Br1 Fr6 I1 Se2 (P-6m2), biaxially strained by +2% in the (0001) plane by r²SCAN -> volume 60.9 Å^3/atom
Ag1 Al3 La2 Pd4 (P-4m2) by r²SCAN -> volume 20.1 Å^3/atom
V4GeSn3 (Amm2) by r2SCAN+rVV10 -> volume 19.2 Å^3/atom
ordered GaSb0.125As0.875 (F-43m) by r2SCAN+rVV10 -> volume 23.2 Å^3/atom
Ba2 Ca1 F6 (Immm) by MS0 -> volume 17.6 Å^3/atom
Ge1 Si3 Ti1 W1 (P4mm) by HSE -> volume 14.0 Å^3/atom
NH4AgWS4 (I-4) by r2SCAN+rVV10 -> volume 16.6 Å^3/atom
Al1 F6 K3 (Fm-3m), input symmetry Immm by SOGGA -> volume 15.7 Å^3/atom